{"compound": "PbBeZn2Se4", "space_group": "P3m1", "method": "HSE", "volume of the unit cell (8 atoms) [Å³]": 196.6}
{"compound": "BaLa2Fe", "space_group": "R3m", "method": "MACE-MPA-0 (machine-learned potential)", "volume of the unit cell (hexagonal axes, Z = 3) [Å³]": 438.1, "volume per atom [Å³]": 36.51}
{"compound": "ZrSc5Ru2Pt4", "space_group": "I4/mmm", "method": "r2SCAN+D3(BJ)+SOC", "volume of the unit cell [Å³]": 409.6, "number of formula units Z": 2}
{"compound": "NaPbCoH6", "space_group": "F-43m", "method": "SCAN", "volume of the unit cell [Å³]": 369.8, "number of formula units Z": 4}